Calculated properties

crystal; symmetry; case; method; remark; result
IrSr3LiO6; C2/c, #15; (1 1 0) surface plane, O-terminated, with LiSr beneath and, on the other side, Sr-terminated, with O beneath; r²SCAN; -; "mean surface energy γ 1.20 J/m^2; average isotropic surface stress (positive = tensile) 0.4 N/m"
GaTa4C2; Cmcm, #63; -; r²SCAN; -; DOS at the Fermi level (SOC included) 0.35 per eV per atom
BaMn2P2O8; R-3, #148; at 600 K; r2SCAN+U; -; "cutoff frequency for 50% of the phonon heat transport 70 cm-1; cutoff frequency for 90% of the phonon heat transport 953 cm-1"
Rh3RuLa2; P6_3/mmc, #194; -; r²SCAN; -; "unscreened Drude plasma frequency ħω_p 3.11 eV; smallest eigenvalue of the unscreened plasma frequency tensor 2.25 eV; lowest plasmon energy ħω_pl 10.51 eV; solar absorptance at zero transmittance 37 %; light transmittance τv of a 10 nm layer 14 %; width of the energy range where the principal components of Re ε differ in sign 0.00 eV"
PtGeTe4; C2/m, #12; -; r2SCAN+rVV10; -; stiffness matrix element C46 -14.0 GPa
monoclinic Nb6C5; -; -; the RPA on formation and cohesion (on r2SCAN's orbitals); -; "cohesive energy E_coh from ACFDT-RPA 7.74 eV per atom; E_f (RPA) -0.72 eV per atom"
ordered Mg0.125Zn0.875Se; F-43m, #216; Ce_Zn, site 4b at 0.5 0.5 0.5, in the growth that favours it most; r2SCAN with HSE06 band edges; further charges may be stable; energy of defect formation with the Fermi level at the gap centre 1.36 eV
Ca2Au3InAl4; P-4m2; -; r²SCAN; -; "shear modulus 29.1 GPa; elastic modulus (E) 78.1 GPa; Poisson ratio 0.34; ρ_calc 7.16 g/cm^3; hydrostatic bulk modulus 81.4 GPa; universal anisotropic index 0.23"
InSbSe; Cm, #8; -; r2SCAN + SOC; -; "intrinsic σ/τ at 600 K 4.5e-05 ×10¹⁸ per Ω m s; intrinsic σ/τ at 900 K 0.0039 ×10¹⁸ per Ω m s"
ScPdAg2; F-43m; -; r²SCAN; -; "mean Bader charge on scandium atoms 1.65 e; mean Bader charge on palladium atoms -0.89 e; mean Bader charge on silver atoms -0.38 e"
Co4Nb5P4; I4/m, #87; -; r²SCAN; -; "niobium 4d density of states at the Fermi energy per eV per niobium atom 0.60; cobalt 3d density of states at the Fermi energy per eV per cobalt atom 0.66; phosphorus 3p density of states at the Fermi energy per eV per phosphorus atom 0.069"
V3CaO5; P2_1/m, #11; -; r2SCAN+U; -; "per-atom electron population of the occupied V(3d) states 3.3; V 3d-band center vs. VBM (occupied states) -2.54 eV; per-atom electron population of the occupied O(2p) states 5.1; O 2p-band center vs. VBM (occupied states) -5.04 eV"